With DFT-r2SCAN, we obtain for tetragonal FeNi<sub>9</sub>Ga<sub>2</sub> (P4/mmm, no. 123) a 3d orbital population per Fe atom (occupied states) of 6.6, an iron 3d band centre (filled states only, Fermi level at zero) of -3.65 eV, a 3d orbital population per Ni atom (occupied states) of 8.8, a nickel 3d band centre (filled states only, Fermi level at zero) of -2.14 eV, a 4s orbital population per Ga atom (occupied states) of 1.3 and a gallium 4s band centre (filled states only, Fermi level at zero) of -7.51 eV. Calculations on Sn5Si2C (P3m1) (at 2 GPa) with DFT-r2SCAN yield a lowest q = 0 optical phonon frequency ν<sub>opt</sub> (minus sign if imaginary) of 32.67 cm-1. Calculations on monoclinic Gd<sub>6</sub>C<sub>3</sub>Cl<sub>5</sub> (C2/m, no. 12) with DFT-r2SCAN yield a highest spin moment in any atom-centred sphere of 7.01 Bohr magnetons. Experiment gives TiO2 (anatase, I41/amd) a refractive index of 2.55 (visible). Experiment gives TiO2 (rutile, P42/mnm) an electronic permittivity of 7.33 (low temperature) and a size of the birefringence of 0.29 (at 589 nm, uniaxial positive). Calculations on tetragonal TiO<sub>2</sub> (I4/mmm, no. 139) with r2SCAN shifted to the HSE06 gap yield a n<sub>∞</sub> of 2.25, an electronic dielectric constant of 5.07, a real refractive index (589 nm) of 2.34, an optical birefringence (λ → ∞) of 0.087, a birefringence (λ = 589 nm) of 0.095 and an Abbe number V<sub>d</sub> of 19. With r2SCAN+rVV10, we obtain for cubic ZnGa<sub>2</sub>O<sub>4</sub>(111) grown on trigonal Ba<sub>3</sub>MgNb<sub>2</sub>O<sub>9</sub>(0001) an interfacial work of separation of 3.23 J m⁻², a minimum interfacial distance of 1.93 Å and a potential step due to the interface dipole of 1.90 eV. In the lab, CsPO3 (phase not stated) shows a formation enthalpy of -296.7 kcal/mol, or -2.573 eV/atom (298 K). With DFT-r2SCAN, we obtain for monoclinic CsPO<sub>3</sub> (P2<sub>1</sub>/c, no. 14) a heat of formation of -2.44 eV atom⁻¹. Calculations on CsTl(SeH)2 (I4/m) with r2SCAN+rVV10 yield a m<sub>e</sub>* of 0.30 mₑ. Calculations on tetragonal BaAg<sub>2</sub>CuF<sub>8</sub> (I-4, no. 82) with DFT-r2SCAN yield a magnetic moment per atom of 0.08 μB per atom. With PBEsol+DMFT, we obtain for monoclinic FeCr<sub>2</sub>S<sub>4</sub> (C2/m, no. 12) (at 12 GPa) a maximum dynamically screened moment of a d shell in the paramagnetic state of 0.442 Bohr magnetons, a largest unscreened (instantaneous) d-shell local moment of 1.971 Bohr magnetons and a ratio of the quasiparticle effective mass to the band mass of 1.462. Calculations on Al substituting for Ga (site 1 of 3) in Sr2Pd3AuGa4 (P-4m2) (1 in 16) with r2SCAN+SOC yield a DOS within ~0.4 eV of E<sub>F</sub> of 0.482 states/eV per atom. With DFT-r2SCAN, we obtain for cubic La<sub>12</sub>MgNi<sub>6</sub> (Im-3, no. 204) an unscreened plasma frequency of 2.26 eV, a r.m.s. Fermi speed of 2.41 ×10⁵ m/s and a ρλ of 24.7 ×10⁻¹⁶ Ω m². With r2SCAN+U, we obtain for CoBO3 (R-3c) an electronic dielectric constant of 5.72, an ε<sub>ionic</sub> of 2.25, a refractive index of 2.39, a refractive index anisotropy (Δn) of 0.141, a sub-bandgap reflectance of 0.168 and an electronic polarizability volume of 5.72 Å³ per formula unit.